r2SCAN predicts that Mg3Rh3CuZn2 [P-62m, #189] has an imaginary part of the dielectric constant due to interband transitions at 0.5 eV of 39, an imaginary part of the dielectric constant due to interband transitions at 0.75 eV of 36, an imaginary part of the dielectric constant due to interband transitions at 1 eV of 39, an imaginary part of the dielectric constant due to interband transitions at 1.25 eV of 24, an imaginary part of the dielectric constant due to interband transitions at 1.5 eV of 19 and an imaginary part of the dielectric constant due to interband transitions at 2 eV of 12.
r2SCAN gives Sc2CrRu3 [P63/mmc] an imaginary part of the dielectric constant due to interband transitions at 0.5 eV of 104, an imaginary part of the dielectric constant due to interband transitions at 0.75 eV of 66, an imaginary part of the dielectric constant due to interband transitions at 1 eV of 57, an imaginary part of the dielectric constant due to interband transitions at 1.25 eV of 53, an imaginary part of the dielectric constant due to interband transitions at 1.5 eV of 44 and an imaginary part of the dielectric constant due to interband transitions at 2 eV of 31.
r2SCAN gives TaPt2Cu [Pmmn] an imaginary part of the dielectric constant due to interband transitions at 3 eV of 19 and an imaginary part of the dielectric constant due to interband transitions at 5 eV of 12.
r2SCAN predicts that LaYSc6 [P-6m2] has an imaginary part of the dielectric constant due to interband transitions at 0.5 eV of 47, an imaginary part of the dielectric constant due to interband transitions at 0.75 eV of 36, an imaginary part of the dielectric constant due to interband transitions at 1 eV of 38, an imaginary part of the dielectric constant due to interband transitions at 1.25 eV of 26, an imaginary part of the dielectric constant due to interband transitions at 1.5 eV of 20 and an imaginary part of the dielectric constant due to interband transitions at 2 eV of 21.